Calculated properties

formula, space group, system, theory, electron deformation potential [eV]
Sc2O3, R-3c, "temperature: 900, bands: hse06, carriers: electrons, doping: 19", "strained cells' levels (r2SCAN, without spin-orbit coupling)", 0.7
Cu2SiTe3, No. 9, -, "strained cells' levels (r2SCAN, without spin-orbit coupling)", 4.3